GaAuS3 in C2/c by PET-MAD-S 1.6+D3(BJ) (machine-learned potential) → unit cell volume (Z = 4) 395.2 Å³
H₂PbSc₂ in #139 by r2SCAN → unit cell volume 143.8 Å³, number of atoms in the cell 10
As₂CdSn₂ in #166 by r2SCAN+rVV10 → unit cell volume (hexagonal axes) 363.4 Å³, number of atoms in the cell 15
CoNb₂O₉Sr₃ in #12 by r2SCAN+U → unit cell volume (Z = 2) 387.6 Å³
HfO₅W in #38 by PBEsol → unit cell volume 196.4 Å³, number of formula units Z 2
MgO₄Zn₃ in #8 by LDA → unit cell volume (16 atoms) 183.0 Å³
SiSn in #225 by GFN1-xTB (tight binding) → unit cell volume 157.0 Å³, number of formula units Z 4, volume per atom 19.63 Å³
C₄MgN₈Sn₃ in #166 by BEEF-vdW → unit cell volume (hexagonal axes) 739.1 Å³, number of formula units Z 3, volume per atom 15.40 Å³
C₄HfPZr₄ in #139 by MACE-MPA-0 (machine-learned potential) → unit cell volume (20 atoms) 281.2 Å³, volume per atom 14.06 Å³
Al₆As₆BP in #44 by GFN1-xTB (tight binding) → unit cell volume 567.4 Å³, number of atoms in the cell 28
Hf₂MoO₈Zr in #38 by PBE → unit cell volume 264.0 Å³, number of formula units Z 2
AuBrMo₂S₄ in #25 by r2SCAN → unit cell volume 354.6 Å³, number of atoms in the cell 16